DFT results

We ran r2SCAN meta-GGA on K3Ca2RuO6 (C2/m) (at 600 K) and found that its median mean free path Λ of thermal energy carriers is 13 nm, its κ-weighted median phonon speed is 3.3 km/s and its median phonon scattering time for heat-carrying modes is 3.6 ps.
When In4ICl3 (Cmmm) is calculated with r²SCAN+rVV10, the per-atom electron population of the occupied In(5s) states is 1.9, the occupied In 5s band center relative to the valence band maximum is -3.23 eV, the per-atom electron population of the occupied In(5p) states is 0.8, the per-atom electron population of the occupied I(5p) states is 5.2, the occupied I 5p band center relative to the valence band maximum is -3.07 eV and the per-atom electron population of the occupied Cl(3p) states is 5.4.
We ran r²SCAN+U on Cs2Cu3IrF12 (R-3m) and found that its net spin moment is 0.11 μB/atom.
When AgMn(IO3)4 (P-1) is calculated with r²SCAN+rVV10, the magnitude of the Mn spin magnetic moment with spin-orbit coupling is 3.25 μB.
When NaMnIBr2 (P2_1/m) is calculated with r²SCAN+U+rVV10 shifted to the HSE06 gap, the n(589 nm) at 4° from the a axis is 1.91, the index of refraction at 589 nm almost perpendicular to the ab-plane is 1.95 and the refractive index along the b axis at 589 nm is 1.97.
We ran r²SCAN+U on Ag4MnCl7 (P1) and found that its shortest Mn–Cl bond length is 2.52 Å and its shortest Ag–Cl bond length is 2.57 Å.
We ran r²SCAN+rVV10 on the (001) surface of Y4In2Se7 (P21/m) and found that its specific surface energy is 0.12 J/m2.
We ran r²SCAN+rVV10 on ScPd3(100) deposited on NaErS2(10-14) (remark: this method failed a lab check: work of separation) and found that its ideal work of separation is 1.51 J/m2.
We ran rVV10 on an atomically thin sheet of Hf2VS3Se3 (Cm) (1 layer) and found that its energy of cleavage is 0.42 J/m2.
We ran r2SCAN meta-GGA on Ce2CdO2Se2 (P4_2/nmc) and found that its E(VB) − E(VB−1) in the spin channel of the valence-band maximum is 0.00 eV.
When Ni3Cu7 (C2/m) is calculated with r2SCAN meta-GGA, the heat of formation is 0.04 eV per atom.
We ran r²SCAN+U on GdCu2O4 (C2/c) and found that its average volume per atom is 11.2 Å^3/atom.
We ran r2SCAN meta-GGA on CaCuCd2 (Cmcm) and found that its bulk modulus K is 55 GPa.
When ScGaAl6 (Cmmm) is calculated with r2SCAN meta-GGA, the ε′(633 nm) is -22 and the imaginary relative permittivity (2nk) at 633 nm is 43.
When A15 V3Pb (Pm-3n) is calculated with PET-OMat-S (machine-learned potential) (remark: without LO-TO splitting), the highest Γ-point phonon frequency is 229 cm^-1.
We ran r²SCAN shifted to the HSE06 gap on CsPmSiO4 (P2_1/m) and found that its long-wavelength refractive index is 1.71, its high-frequency dielectric constant is 2.92, its refractive index at 589 nm is 1.73, its birefringence in the long-wavelength limit is 0.035, its birefringence at a wavelength of 589 nm is 0.036 and its reciprocal dispersive power is 54.